HSE predicts that Zr2PdAs3 [P-4m2, No. 115] has a unit cell volume (Z = 1) of 112.1 Å³ and a volume per atom of 18.68 Å³.

GGA-PBEsol predicts that rutile MoO2 [P42/mnm] has a unit-cell volume (6 atoms) of 67.31 Å³ and a volume per atom of 11.22 Å³.

r2SCAN+rVV10 predicts that YAg3Cl6 [R3, No. 146] has a cell volume V (hexagonal axes) of 732.3 Å³, a number of atoms in the cell of 30 and a volume per atom of 24.41 Å³.

r2SCAN+rVV10 gives vacancy-ordered double perovskite K2HfCl6 a unit cell volume of 967.3 Å³ and a number of atoms in the cell of 36.